[MACE-MPA-0 (machine-learned potential)] RbKSe5 [Cm]: cell volume = 470.2 Å³, number of formula units Z = 2
[PET-OMAD-S (machine-learned potential)] ZnTe [P6222]: cell volume (6 atoms) = 151.1 Å³
[PET-OMat-S (machine-learned potential)] Fe4Pt5 [I4/mmm]: cell volume = 256.5 Å³, number of atoms in the cell = 18, volume per atom = 14.25 Å³
[DFT-HSE06] BaYPd2P2 [P-3m1]: cell volume = 128.1 Å³, number of formula units Z = 1
[DFT-r2SCAN] EuPdSi [P2_13]: cell volume (Z = 4) = 265.2 Å³
[r²SCAN+rVV10] Zr3TaSe8 [R-3m]: cell volume (hexagonal axes) = 904.7 Å³, number of formula units Z = 3
[DFT-PBEsol] In3P2Sb [I-4m2]: cell volume = 339.0 Å³, number of atoms in the cell = 12
[r²SCAN+rVV10] monoclinic LaVO4: cell volume (24 atoms) = 330.0 Å³
[DFT-HSE06] KFe2IO6 [R3]: cell volume (hexagonal axes) = 399.3 Å³, number of formula units Z = 3
[r²SCAN+rVV10] Cu3Au-type La3In: cell volume (4 atoms) = 127.9 Å³
[DFT-r2SCAN] Pt5AgZn6 [Cmmm]: cell volume (24 atoms) = 344.1 Å³
[DFT-r2SCAN] Ga3AlO6 [Cm]: cell volume (20 atoms) = 203.4 Å³, volume per atom = 10.17 Å³